Computed values

formula, symmetry, system, method, volume [Å³ per atom]
ordered Cd0.4Hg0.6S0.6Se0.4, "Imm2, orthorhombic", biaxially strained by -2.4% in the (001) plane, r²SCAN, 27